formula, symmetry, functional, result
HfFeGa5, "P4/mmm, tetragonal", r²SCAN, N(EF) with SOC 0.36 per eV per atom
Sr4PtAsO, "I4mm, tetragonal", r2SCAN+rVV10, N(EF) with SOC 0.39 per eV per atom
Y6Zn2Sn, "Immm, orthorhombic", r²SCAN, N(EF) with SOC 0.65 per eV per atom
Pd8Ge2Sb, C2/m, r²SCAN, N(EF) with SOC 0.40 per eV per atom
Ba6PtAg3, "P21/c, monoclinic", r²SCAN, N(EF) with SOC 0.67 per eV per atom
Sr2PtAg, "Amm2, orthorhombic", r²SCAN, N(EF) with SOC 0.42 per eV per atom
MgGaSn, "P-1, triclinic", r²SCAN, N(EF) with SOC 0.31 per eV per atom
HfBeB, "P-6m2, hexagonal", r²SCAN, N(EF) with SOC 0.31 per eV per atom; binding energy per atom relative to free atoms (SOC included) 5.99 eV/atom